Simulation summary

Q: What does RPBE give for a (100) slab of calcium platinum germanide (Ca₂Pt₉Ge₃) in C2/c, no. 15 (remark: on (100), next to Ca, Ge and Pt)?
A: The dissociative chemisorption energy of O₂ with fragments on neighbouring sites at the RPBE level is -2.95 eV.